At the PBEsol+DMFT level, ordered Ta0.5Nb0.5C in P-6m2, hexagonal (at a pressure of 20 GPa) shows a Sommerfeld parameter γ of 1.654 mJ/(mol K²).
At the r2SCAN level, FeRuSb4 in P2/m, monoclinic shows an energy above the hull (EAH) of 44 meV per atom, a crystal binding energy relative to isolated atoms of 3.62 eV atom⁻¹, a D(EF) of 0.24 per eV per atom, an unenhanced Sommerfeld coefficient γ of 3.36 mJ/(mol K²), a crystal density of 8.44 g/cm3 and a formation energy with SOC of -0.097 eV atom⁻¹.
At the PBEsol+DMFT level, Zr2Co2Li in Immm, orthorhombic shows a Sommerfeld parameter γ of 11.360 mJ/(mol K²).
At the r2SCAN level, Mg2B in R-3m, rhombohedral shows an energy above the hull (EAH) of 20 meV per atom, a crystal binding energy relative to isolated atoms of 3.27 eV atom⁻¹, a D(EF) of 0.28 per eV per atom, an unenhanced Sommerfeld coefficient γ of 2.01 mJ/(mol K²) and a crystal density of 2.08 g/cm3.
At the PBEsol level, AlPSSe3 in P1, triclinic shows a minimum optical phonon frequency ω_min at the Γ point (imaginary modes negative) of 57.11 1/cm, a relative permittivity εr (electronic contribution, averaged over directions) of 6.813, a direction-averaged CLTE at room temperature of 13.27 ppm/K, a mean Gruneisen parameter ⟨γ⟩ (300 K) of 0.562, a constant-pressure heat capacity (Cp) at room temperature of 133.62 J/(mol K) and a 298.15 K entropy of 193.32 J/(mol K).
According to r2SCAN, cubic SrF2 in Fm-3m (started as fluorite) has a direction-averaged CLTE at room temperature of 16.43 ppm/K, a mean Gruneisen parameter ⟨γ⟩ (300 K) of 1.614, a constant-pressure heat capacity (Cp) at room temperature of 69.27 J/(mol K) and a 298.15 K entropy of 80.37 J/(mol K). In experiments on it, the linear thermal expansion coefficient is 18.4 10⁻⁶/K (fluorite, 300 K), the Grüneisen parameter is 1.62 (CaF2 structure, thermodynamic), the heat capacity is 69.9 J/(mol K) (295 K) and the standard entropy is 19.6 cal/(mol K) (single crystal, 298 K).
According to r2SCAN, YScRh2 in P4/mmm has an energy above the hull (EAH) of 45 meV per atom, a crystal binding energy relative to isolated atoms of 5.69 eV atom⁻¹, a D(EF) of 0.35 per eV per atom, an unenhanced Sommerfeld coefficient γ of 3.28 mJ/(mol K²) and a crystal density of 7.73 g/cm3.
According to PBEsol+DMFT, NiAu4 in I4/m, tetragonal has a Sommerfeld parameter γ of 10.160 mJ/(mol K²).
At the PBEsol+DMFT level, bismuth nickelate (BiNiO3) in R3m, rhombohedral (constrained to the BiFeO3 lattice) shows a Sommerfeld parameter γ of 11.445 mJ/(mol K²).
At the r2SCAN level, Cu2GeF6 in P4_2/mnm, tetragonal shows an energy above the hull (EAH) of 151 meV per atom, a crystal binding energy relative to isolated atoms of 3.81 eV atom⁻¹, a D(EF) of 0.07 per eV per atom, an unenhanced Sommerfeld coefficient γ of 1.44 mJ/(mol K²) and a crystal density of 4.66 g/cm3.
At the PBEsol+DMFT level, HfV3CN3 in Amm2, orthorhombic (constrained to the HfNb3CN3 lattice) shows a Sommerfeld parameter γ of 12.128 mJ/(mol K²).
According to r2SCAN+rVV10, CuHgInTe3 in Cm, monoclinic has a vibrational contribution to the entropy at 50 K of 63.0 J/(mol K), a vibrational contribution to the entropy at 100 K of 132.0 J/(mol K), a vibrational contribution to the entropy at 200 K of 223.8 J/(mol K), a vibrational contribution to the entropy at 298 K of 281.4 J/(mol K), a vibrational contribution to the entropy at 600 K of 384.6 J/(mol K) and a vibrational contribution to the entropy at 1000 K of 460.8 J/(mol K).
At the r2SCAN+U level, Y2ZnMnO6 in P2_1/c, monoclinic shows a vibrational contribution to the entropy at 50 K of 9 J/(mol K), a vibrational contribution to the entropy at 100 K of 41 J/(mol K), a vibrational contribution to the entropy at 200 K of 119 J/(mol K), a vibrational contribution to the entropy at 298 K of 188 J/(mol K), a vibrational contribution to the entropy at 600 K of 340 J/(mol K) and a vibrational contribution to the entropy at 1000 K of 462 J/(mol K).
At the r2SCAN level, rubidium dodecahydro-closo-dodecaborate (Rb2B12H12) in Fm-3, cubic shows a vibrational contribution to the entropy at 50 K of 42 J/(mol K), a vibrational contribution to the entropy at 100 K of 96 J/(mol K), a vibrational contribution to the entropy at 200 K of 174 J/(mol K), a vibrational contribution to the entropy at 298 K of 252 J/(mol K), a vibrational contribution to the entropy at 600 K of 494 J/(mol K) and a vibrational contribution to the entropy at 1000 K of 744 J/(mol K).
According to r2SCAN, ZrPdAuZn in F-43m, cubic has an energy above the hull (EAH) of 75 meV per atom, a crystal binding energy relative to isolated atoms of 4.24 eV atom⁻¹, a D(EF) of 0.58 per eV per atom, an unenhanced Sommerfeld coefficient γ of 5.48 mJ/(mol K²), a crystal density of 11.2 g/cm3 and a formation energy with SOC of -0.589 eV atom⁻¹.
At the r2SCAN+rVV10, harmonic level, Ga2TeSe2 in I4_1md, tetragonal shows a maximum phonon energy ħω_max (r²SCAN) of 295 1/cm, a phonon entropy at 298 K calculated with r2SCAN of 192.5 J/(mol K), a frequency of the leading phonon instability in r²SCAN (negative, 0 if no mode is unstable) of 0 1/cm, an RMS displacement of Te along one axis at 0 K (r2SCAN) of 0.0473 Å, a Te phonon band center from r2SCAN of 92 1/cm and a r²SCAN average force constant of tellurium of 96 N/m.
According to r2SCAN, LaAu8Al2 in P-1 has an energy above the hull (EAH) of 0.0 meV per atom, a crystal binding energy relative to isolated atoms of 3.99 eV atom⁻¹, a D(EF) of 0.31 per eV per atom, an unenhanced Sommerfeld coefficient γ of 7.9 mJ/(mol K²), a crystal density of 14.2 g/cm3 and a formation energy with SOC of -0.501 eV atom⁻¹.
According to r2SCAN, Y2MnC2 in C2/m, monoclinic has an energy above the hull (EAH) of 30 meV per atom, a crystal binding energy relative to isolated atoms of 5.71 eV atom⁻¹, a D(EF) of 0.29 per eV per atom, an unenhanced Sommerfeld coefficient γ of 3.40 mJ/(mol K²) and a crystal density of 5.21 g/cm3.
According to PBEsol+DMFT, Cr4N in Cmmm, orthorhombic (at a pressure of 5 GPa) has a Sommerfeld parameter γ of 19.645 mJ/(mol K²).
According to r2SCAN, Mg4ZrPt15 in P4/mmm, tetragonal has an energy above the hull (EAH) of 5 meV per atom, a crystal binding energy relative to isolated atoms of 5.62 eV atom⁻¹, a D(EF) of 0.82 per eV per atom, an unenhanced Sommerfeld coefficient γ of 38.6 mJ/(mol K²), a crystal density of 16.82 g/cm3 and a formation energy with SOC of -0.701 eV atom⁻¹.
According to r2SCAN, Zr4Zn2O in C2/m has an energy above the hull (EAH) of 26 meV per atom, a crystal binding energy relative to isolated atoms of 5.10 eV atom⁻¹, a D(EF) of 0.87 per eV per atom, an unenhanced Sommerfeld coefficient γ of 14.42 mJ/(mol K²) and a crystal density of 6.92 g/cm3.
According to PBEsol+DMFT, Hf3NbC2N2 in Pmm2, orthorhombic has a Sommerfeld parameter γ of 5.040 mJ/(mol K²).
At the r2SCAN level, Y4GeCBi in Cmcm, orthorhombic shows an energy above the hull (EAH) of 30 meV per atom, a crystal binding energy relative to isolated atoms of 5.12 eV atom⁻¹, a D(EF) of 0.55 per eV per atom, an unenhanced Sommerfeld coefficient γ of 9.03 mJ/(mol K²), a crystal density of 6.10 g/cm3 and a formation energy with SOC of -0.790 eV atom⁻¹.
At the r2SCAN level, Hf2TiNi2Pt2As4 in Pm, monoclinic shows an energy above the hull (EAH) of 72 meV per atom, a crystal binding energy relative to isolated atoms of 5.32 eV atom⁻¹, a D(EF) of 0.25 per eV per atom, an unenhanced Sommerfeld coefficient γ of 6.5 mJ/(mol K²), a crystal density of 11.1 g/cm3 and a formation energy with SOC of -0.804 eV atom⁻¹.